DFT results

Bi2As2Se3Te3 (space group R3m, no. 160)
functional: r2SCAN+rVV10
ρ_calc: 6.883 g/cm^3
⟨dNN⟩: 2.865 Å
lattice parameter a: 4.094 Å
lattice parameter c: 59.23 Å
mean distance d_avg of the 6 nearest atoms from the As site: 2.846 Å

VCrO4 (space group C2/m, no. 12)
functional: r2SCAN+U
ρ_calc: 4.08 g/cm^3
decomposition energy (negative if stable): 31 meV/atom

Al2Si2O7 (space group P2_1/c, no. 14)
functional: r²SCAN
ρ_calc: 3.22 g/cm^3
decomposition energy (negative if stable): 37 meV/atom
cohesive energy: 6.43 eV atom⁻¹
experimental value: Al2Si2O7 (metakaolinite): density = 2.6 g/cm³ (298 K)

amorphous C8Co7Fe75Ta10
functional: r²SCAN
remark: a learned potential made the glass
volumetric mass density: 8.949 g/cm^3
average coordination number Z: 12.155
avg. bond length: 2.582 Å
ΔEf: 0.167 eV atom⁻¹